Calculated properties

Crystal; Symmetry; Case; Functional; Remark; Result; experiment
As2 Se1 Te2; -; isolated sheet; r²SCAN; -; electron affinity χ 4.11 eV; -
As2 Bi1 Y3; P3̄m1; (101̄0) surface plane, 7.2 Å film; HSE; doubtful: this k-mesh is coarse for a metal; surface electron affinity χ 3.55 eV; -
Cs1 N1 O3 Os1; Pnma; (010) surface plane, 10.9 Å film; r²SCAN; -; surface electron affinity χ 3.99 eV; -
Al6 As1 Sb5; C2; (100) surface plane, 19.3 Å film; HSE12; -; surface electron affinity χ 4.03 eV; -
Cs2 H2 S4 Th1; P1̄; (110) surface plane, 6.5 Å film; HSE; -; surface electron affinity χ 1.80 eV; -
ordered GaTe₀.₃₇₅Se₀.₆₂₅; -; As_{Se} (site 1 of 5) in a sheet, 10% As; r²SCAN; doubtful; electron affinity χ 5.36 eV; -
NaTb(SO₄)₂·H₂O; P3₁21; (112̄0) surface plane, terminated by 2 O over 2 O and 2 O, from the bulk band edges; r²SCAN; 4f levels left out; surface electron affinity χ 1.34 eV; -
zinc blende cadmium telluride; F4̄3m; (110) surface plane, terminated by CdTe over CdTe, from the bulk band edges; HSE; -; surface electron affinity χ 4.16 eV; CdTe (cubic, F-43m): surface electron affinity 4.28 eV
ordered Ga₀.₂₅Al₀.₇₅Sb; P4̄3m; (110) surface plane, terminated by Al₂Sb₂ over GaAlSb₂, from the bulk band edges; HSE; -; surface electron affinity χ 3.99 eV; -
Cu2 F8 Zr1; I222; (011) surface plane, terminated by F over CuF, from the bulk band edges; HSE; -; surface electron affinity χ 4.64 eV; -
B13 C2 Li1; Imma; (011) surface plane, terminated by Li over 2 B, from the bulk band edges; HSE; -; surface electron affinity χ 1.59 eV; -
Br5 Cs2 Ni1; I4mm; (100) surface plane, 11.3 Å film; r2SCAN+rVV10; -; surface electron affinity χ 5.74 eV; -
F3 O1 Sb1; P1̄; (100) surface plane, terminated by F over F and F, from the bulk band edges; HSE; -; surface electron affinity χ 6.22 eV; -
Au1 Sb1 Te1; C2/c; (110) surface plane, terminated by AuTe over Sb, from the bulk band edges; r2SCAN+rVV10; -; surface electron affinity χ 4.60 eV; -
C₂₄H₂₈B₂CaN₁₆O₂; P1̄; (101̄) surface plane, terminated by H over H and HN, from the bulk band edges; r2SCAN+rVV10; -; surface electron affinity χ 1.36 eV; -
barium thioaluminate; I422; (100) surface plane, 3.8 Å film; BEEF-vdW; -; surface electron affinity χ 3.42 eV; -
Ba2 La2 Se5; Cmce; (001) surface plane, terminated by a half-occupied layer of Ba₂Se over LaSe₂, from the bulk band edges; r2SCAN+rVV10; -; surface electron affinity χ 2.50 eV; -
PbFCl-type NdSF; -; (101) surface plane, terminated by S over F, from the bulk band edges; HSE; 4f levels left out; surface electron affinity χ 4.49 eV; -
Mn1 S5 Sr2 Zr1; Cmc2₁; (130) surface plane, terminated by 2 S over S, from the bulk band edges; HSE; -; surface electron affinity χ 4.33 eV; -
Cd1 S1 Te2 Zn2; I4̄m2; (100) surface plane, 8.4 Å film; r²SCAN; -; surface electron affinity χ 3.79 eV; -
ZnMoO4; P-1; (010) surface, ending in half a plane of O over ZnMoO (out of Zn2MoO2), half a plane of O and 3 O, from the bulk band edges; HSE; -; surface electron affinity χ 3.49 eV; -
ordered InSe₀.₇₅S₀.₂₅; -; As_{Se} (site 3 of 3) in a sheet, 1 in 12; LDA; doubtful; electron affinity χ 5.67 eV; -
ordered Ba₁.₅Ca₀.₅Si; Ibam; (011) surface plane, terminated by Si over Ba, from the bulk band edges; r²SCAN; -; surface electron affinity χ 2.60 eV; -
ullmannite-type IrSbS; -; (110) surface plane, terminated by S over Ir, from the bulk band edges; r²SCAN; -; surface electron affinity χ 3.72 eV; -
scandium(III) telluride; R3̄; (112̄0) surface plane, 10.6 Å film; GGA-PBEsol; -; surface electron affinity χ 4.95 eV; -
F3 In2; C2/m; (110) surface plane, terminated by F over In, from the bulk band edges; r²SCAN; -; surface electron affinity χ 3.68 eV; -
ordered Sc₀.₅Ga₀.₅N; Cm; (010) surface plane, 5.1 Å film; r²SCAN; -; surface electron affinity χ 2.66 eV; -
O6 Sr2 Ta1 Yb1; P2₁/c; (010) surface plane, terminated by O over O and SrO, from the bulk band edges; r²SCAN; -; surface electron affinity χ 4.77 eV; -
Ag1 In1 Se1 Te1; Cc; (010) surface plane, 13.3 Å film; GGA-PBEsol; -; surface electron affinity χ 4.51 eV; -
C₁₀H₁₃O₁₁Pr; P1̄; (010) surface plane, terminated by 2 H (out of H₃O) over HO (out of H₃O) and CH₃, from the bulk band edges; r2SCAN+rVV10; 4f levels left out; surface electron affinity χ 2.63 eV; -
P2Se2O9; Cc; (010) surface, ending in O (out of SeO2) over SeO (out of SeO2) and PO, from the bulk band edges; HSE; -; surface electron affinity χ 5.03 eV; -
As1 Ge1 P1 Zn1; I2₁2₁2₁; (110) surface plane, terminated by ZnGeAs₂ over ZnGeP₂, from the bulk band edges; r²SCAN; -; surface electron affinity χ 4.01 eV; -